{"compound": "orthorhombic Ti2Rh2Co2ZnAl", "space_group": "Fmm2", "method": "r2SCAN", "conventional cell volume [Å³]": 839.0, "number of formula units Z": 8}